First-principles data

Crystal, Space group, Method, Result
Zr2WReS8, #25, rev-vdW-DF2, volume of the conventional unit cell 236.2 Å³; number of formula units Z 1
Sc6MgCu5, Cmmm, r2SCAN, cell volume 427.7 Å³; number of formula units Z 2
Na2Mg5Al4P8, #1, r2SCAN, conventional cell volume (Z = 1) 393.7 Å³; volume per atom 20.72 Å³
Cs2NaAlCl6, #225, PBE, unit cell volume 1138 Å³; number of formula units Z 4; volume per atom 28.45 Å³
Ca2ZnGa3, Cm, r2SCAN, unit cell volume 249.2 Å³; number of atoms in the cell 12
Ba2SH2, P-3m1, PET-OMAD-S (machine-learned potential), volume of the unit cell 124.5 Å³; number of formula units Z 1
InAl2P2Sb, #8, AM05, unit cell volume 300.1 Å³; number of formula units Z 2
Hf3W2N5, R-3m, PBEsol, unit cell volume (hexagonal axes) 322.1 Å³; number of formula units Z 3
anti-Ruddlesden-Popper Ca4Sb2O, #139, r2SCAN, cell volume V (Z = 2) 357.4 Å³; volume per atom 25.53 Å³
Co4HfZrSi4, #12, PBEsol, cell volume (20 atoms) 261.2 Å³
HfTi3N, #221, r2SCAN, unit cell volume 75.30 Å³; number of formula units Z 1
RhCo5, #123, r2SCAN, cell volume V 68.85 Å³; number of atoms in the cell 6
BaRhPdAs2, #119, PBEsol, unit cell volume 212.5 Å³; number of formula units Z 2; volume per atom 21.25 Å³
silicon carbide, #166, PBE, "unit cell volume (hexagonal axes, 12 atoms) 132.8 Å³"
CdNiO3, #148, r²SCAN+U, unit cell volume (hexagonal axes) 325.8 Å³; number of formula units Z 6; volume per atom 10.86 Å³
TiWSi4, #38, PET-OMat-S (machine-learned potential), unit cell volume 170.1 Å³; number of atoms in the cell 12